Crystal	Symmetry	Functional	Result
In3AlSb2As2	Pmm2	DFT-PBE	conventional cell volume 250.3 Å³; number of atoms in the cell 8
Lu4NiCd	F-43m	SevenNet-0 (machine-learned potential)	conventional cell volume (Z = 16) 2314 Å³
AlIn3P4	P-43m	PET-OMat-S (machine-learned potential)	conventional cell volume 198.9 Å³; number of formula units Z 1
FeCo2Si	Fm-3m	DFT-PBEsol	conventional cell volume (16 atoms) 172.4 Å³
CuCl	Fm-3m	DFT-PBEsol	conventional cell volume (8 atoms) 125.5 Å³
SnSiGe2	I-42d	DFT-PBEsol	conventional cell volume 391.9 Å³; number of formula units Z 4
CaYMnH6	F-43m	DFT-PBE	conventional cell volume (36 atoms) 337.7 Å³
Pt2AgSi	Cmcm	DFT (r2SCAN)	conventional cell volume (16 atoms) 249.3 Å³
Al8Si	I4/mmm	DFT (r2SCAN)	conventional cell volume (Z = 2) 281.5 Å³
La2ScAlO6	P4/mmm	MACE-MPA-0 (machine-learned potential)	conventional cell volume 122.9 Å³; number of atoms in the cell 10
YPtSb	F-43m	r2SCAN+D3	conventional cell volume (12 atoms) 281.0 Å³
SrCaPd2CuGe3	P1	DFT (r2SCAN)	conventional cell volume 322.4 Å³; number of formula units Z 2
21R-SiC	-	PET-MAD-S 1.6+D3(BJ) (machine-learned potential)	conventional cell volume (hexagonal axes) 430.1 Å³; number of atoms in the cell 42; volume per atom 10.24 Å³
CrFe2SnC	C2/m	DFT (r2SCAN)	conventional cell volume (10 atoms) 127.3 Å³
HfN	P63mc	PET-OMat-S (machine-learned potential)	conventional cell volume (4 atoms) 59.03 Å³
HgPbSe2	P-4m2	MACE-MPA-0 (machine-learned potential)	conventional cell volume (4 atoms) 144.2 Å³